We ran HSE on GaIn<sub>2</sub>Zr [I4/mmm] and found that its formation energy is -0.41 eV per atom. We ran r²SCAN on ZnIr<sub>3</sub>Ca<sub>2</sub>Si<sub>4</sub> [P-4m2] and found that its formation energy is -0.77 eV per atom. We ran r2SCAN+rVV10 on C<sub>16</sub>H<sub>20</sub>O<sub>3</sub> [P-1] and found that its formation energy is -0.21 eV per atom. We ran r²SCAN on ZnBe<sub>12</sub>Ba [Fm-3c] and found that its formation energy is 0.10 eV per atom. When Ag<sub>2</sub>CdSc [P4mm] is calculated with vdW-DF2, the formation energy is -0.17 eV per atom. We ran r2SCAN+rVV10 on CdSb<sub>2</sub> [P4<sub>1</sub>2<sub>1</sub>2] and found that its formation energy is -0.02 eV per atom. When SnNiAg [P4/nmm] is calculated with LDA (remark: doubtful: it includes the strain energy of another functional's geometry), the formation energy is 0.02 eV per atom. When In<sub>2</sub>YRbF<sub>6</sub> [R3] is calculated with LDA (remark: doubtful: it includes the strain energy of another functional's geometry), the formation energy is -2.94 eV per atom.